First-principles data

crystal & space group & system & functional & remark & result \\
\hline
Na₃AlTe₃ & P2₁/c & - & r²SCAN+rVV10 & - & electron density-of-states effective mass 2.3 m_e; effective density of states in the conduction band at 300 K 8.7e+19 cm⁻³; energy of the next conduction band above the lowest one 0.00 eV; mh 1.5 m_e; density of states effective mass of holes 2.4 m_e; effective density of states at the valence band edge at 300 K 9.5e+19 cm⁻³ \\
LaPtSnSi & Cmcm & - & DFT-PBEsol & - & heat of formation -1.03 eV atom⁻¹ \\
La₂NiS₄ & Fmmm & - & DFT (LDA) & doubtful: it includes the strain energy of another functional's geometry & heat of formation -1.73 eV atom⁻¹ \\
zinc-blende AlAs & F-43m & Al on As's site & r²SCAN with HSE06 band edges & - & number of unpaired electrons in the +2 charge state 0.00; number of unpaired electrons in the +1 charge state 1; number of unpaired electrons in the 0 charge state 0.00; number of unpaired electrons in the -1 charge state 1; number of unpaired electrons in the -2 charge state 0.00 \\
Sn₂VI₆ & C2/m & - & r²SCAN+U+rVV10 & - & occupation n_5s per Sn atom 2.0; band center ε_5s − E_VBM of occupied Sn states -5.90 eV; occupation n_5p per Sn atom 1.7; occupation n_3d per V atom 3.7; band center ε_3d − E_VBM of occupied V states -1.51 eV; occupation n_5p per I atom 5.3 \\
La₃Rh₉B₂As & P-3m1 & - & DFT (r2SCAN) & - & ρλ along the worst axis 30.5 ×10⁻¹⁶ Ω m² \\
Sr₄CdS₅ & I4/m & - & PET-MAD-S 1.6 (machine-learned potential) & without LO-TO splitting & maximum zone-center phonon frequency (no LO-TO splitting) 254 cm⁻¹ \\
B3 beryllium telluride & - & - & derived from HSE06 and from an estimate of the branch point (r²SCAN) & - & EBP − E_VBM (shifted) 1.035 eV \\
CH3O7PrS & P43 & - & r²SCAN+rVV10 shifted to the HSE06 gap & 4f levels left out & direct absorption onset at α = 1 μm⁻¹ 6.66 eV; calculated optical absorption onset relative to Eg 0.22 eV; direct absorption onset at α = 10 μm⁻¹ 7.47 eV; direct-transition absorption coefficient α(589 nm) 0.00 per μm; ideal PCE at 0.5 μm absorber thickness (direct transitions only) 0.0 % \\
NiPt₅ & P4/mmm & - & DFT (r2SCAN) & - & interband ε2 averaged over 800–2500 nm 52 \\
Ge(SO₃)₂ & P2₁/c & fluorine atom occupying an oxygen lattice site, 4e (0.3, 0.72, 0.59) & DD-RSH-CAM & - & trap level Et − Ev (+/0) 3.55 eV; trap depth Ec − Et (+/0) 3.72 eV; trap level Et − Ev (0/-) 5.64 eV; trap depth Ec − Et (0/-) 1.63 eV \\
LaTiGe₃ & P6₃/mmc & - & DFT (r2SCAN) & - & heat of formation -0.78 eV atom⁻¹ \\
InAm₂NbO₇ & Imma & - & DFT (r2SCAN) & - & electric field gradient (EFG) Vzz at indium nuclei 11.6 ×10²¹ V/m²; EFG asymmetry (In) 0.68; size of the In NMR quadrupolar coupling CQ 217 MHz; frequency of the uppermost In NQR line 34.8 MHz; electric field gradient (EFG) Vzz at niobium nuclei 11.1 ×10²¹ V/m²; EFG asymmetry (Nb) 0.36 \\
Rb2HfCl4Br2 & I4/mmm & - & DFT-PBEsol & - & εs 10.0 \\
YSc₂Ag₂ & P4/mbm & - & DFT (r2SCAN) & - & occupation n_4d per Y atom 2.2; DOS-weighted average of E − EF over occupied Y 4d states -1.19 eV; occupation n_3d per Sc atom 1.8; DOS-weighted average of E − EF over occupied Sc 3d states -1.33 eV; occupation n_4d per Ag atom 9.7; DOS-weighted average of E − EF over occupied Ag 4d states -5.33 eV \\
PtZn₃ & Pmmn & - & DFT (r2SCAN) & - & DOS at the Fermi level (SOC included) 0.26 per eV per atom; cohesive energy Ec including the spin-orbit interaction 2.80 eV atom⁻¹ \\
wolframite-type GaTaO4 & P2/c & neutral Ta vacancy, Ta-rich & DFT (r2SCAN) & - & formation energy 15.38 eV \\
Ba2Zr3O8 & C2/m & - & GW (G0W0 from r²SCAN) & - & calculated energy gap 6.18 eV \\
Mg₃Al₇Si₄O₂₂ & Amm2 & - & DFT (r2SCAN) & - & mean Bader effective charge QB of Mg 1.77 e; mean Bader effective charge QB of Al 2.59 e; mean Bader effective charge QB of Si 3.33 e; mean Bader effective charge QB of O -1.67 e \\
V2MoO8 & Cmm2 & +2% uniaxial strain along [100], other dimensions held & DFT-PBEsol & - & wavenumber of the lowest-lying optical phonon at the Brillouin zone centre (negative if imaginary) -201.6 cm⁻¹ \\
BaCuPd₂F₈ & P-1 & - & r²SCAN and HSE06 & - & εs 6.4 \\
Dy₂InGe₂ & P4/mbm & (221) surface plane & DFT (r2SCAN) & - & surface energy γ 0.98 J/m² \\
KNaTiO₃ & C2/c & - & r²SCAN + SOC & - & SOC-induced valence-band spin splitting 0.00 meV; k-linear spin-splitting coefficient of the valence band 0.00 eV Å; spin splitting ΔCB 0.00 meV; spin-splitting parameter α of the conduction band 0.00 eV Å \\
MnIn(BO₃)₂ & P-1 & temperature: 600 K & r²SCAN+U & - & 3rd-order/2nd-order force ratio in percent for thermal displacements with classical statistics 18; 100 × τ_4ph⁻¹/τ_total⁻¹ for heat-carrying modes 8; percentage contribution of tunneling to thermal conductivity 8 \\